Simulation summary

## Sr2Zn2GeSn (P-6m2), using the Ba2Zn2GeSn cell parameters
r2SCAN results
orientationally averaged ρλ figure of merit: 60.04 10⁻¹⁶ Ω m²
(ρλ)_ab: 45.23 10⁻¹⁶ Ω m²
ρλ product along [001]: 174.2 10⁻¹⁶ Ω m²